DFT results

BaSeO₃ in P2₁/m, p-type transport by r2SCAN + SOC => Seebeck coefficient at 900 K (doping 1e+18 per cm³) 779 μV/K, Seebeck coefficient at 900 K (doping 1e+19 per cm³) 580 μV/K, Seebeck coefficient at 900 K (doping 1e+20 per cm³) 382 μV/K, Seebeck coefficient at 900 K (doping 1e+21 per cm³) 189 μV/K
Ag₃PO₄ in I-42m, electron transport by HSE06 + SOC => Seebeck coefficient at 900 K (doping 1e+18 per cm³) -526 μV/K, Seebeck coefficient at 900 K (doping 1e+19 per cm³) -330 μV/K, Seebeck coefficient at 900 K (doping 1e+20 per cm³) -149 μV/K
claudetite II (As₂O₃), p-type transport by HSE06 + SOC => Seebeck coefficient at 900 K (doping 1e+18 per cm³) 693 μV/K, Seebeck coefficient at 900 K (doping 1e+19 per cm³) 495 μV/K, Seebeck coefficient at 900 K (doping 1e+20 per cm³) 300 μV/K, Seebeck coefficient at 900 K (doping 1e+21 per cm³) 121 μV/K
Ga₃BN₄ in Cm, p-type transport by HSE06 + SOC => Seebeck coefficient at 900 K (doping 1e+18 per cm³) 680 μV/K, Seebeck coefficient at 900 K (doping 1e+19 per cm³) 482 μV/K, Seebeck coefficient at 900 K (doping 1e+20 per cm³) 293 μV/K, Seebeck coefficient at 900 K (doping 1e+21 per cm³) 156 μV/K
ZnScF₅ in C2/c, electron transport by HSE06 + SOC => Seebeck coefficient at 900 K (doping 1e+18 per cm³) -593 μV/K, Seebeck coefficient at 900 K (doping 1e+19 per cm³) -396 μV/K, Seebeck coefficient at 900 K (doping 1e+20 per cm³) -206 μV/K, Seebeck coefficient at 900 K (doping 1e+21 per cm³) -56 μV/K
CdSnSbAs in Cc, electrons by HSE06 + SOC => Seebeck coefficient at 900 K (doping 1e+18 per cm³) -96 μV/K, Seebeck coefficient at 900 K (doping 1e+19 per cm³) -100 μV/K
Pt₃Bi₂S₂ in I2₁3, electron transport by r2SCAN + SOC (remark: The undoped crystal's own electrons and holes change the coefficient by 10 μV/K or more up to 10²¹ per cm³ at 300 K, up to 10²¹ at 600 K and up to 10²¹ at 900 K, and the second set's often at heavier doping and lower temperature too. Those values hang on the overlap, and on giving electrons and holes the same relaxation time. r2SCAN can close a real gap) => Seebeck coefficient at 900 K (doping 1e+18 per cm³) -13 μV/K, Seebeck coefficient at 900 K (doping 1e+19 per cm³) -13 μV/K, Seebeck coefficient at 900 K (doping 1e+20 per cm³) -13 μV/K, Seebeck coefficient at 900 K (doping 1e+21 per cm³) -8 μV/K
Sr₃Sc₂Bi₄ in C2/m, electron transport by r2SCAN + SOC (remark: The undoped crystal's own electrons and holes change the coefficient by 10 μV/K or more up to 10¹⁹ per cm³ at 300 K, up to 10²⁰ at 600 K and up to 10²¹ at 900 K, and the second set's often at heavier doping and lower temperature too. Those values, of which some even have their sign reversed, hang on the gap, and on giving electrons and holes the same relaxation time. r2SCAN usually makes a gap too narrow) => Seebeck coefficient at 900 K (doping 1e+18 per cm³) 111 μV/K, Seebeck coefficient at 900 K (doping 1e+19 per cm³) 106 μV/K, Seebeck coefficient at 900 K (doping 1e+20 per cm³) 42 μV/K, Seebeck coefficient at 900 K (doping 1e+21 per cm³) -155 μV/K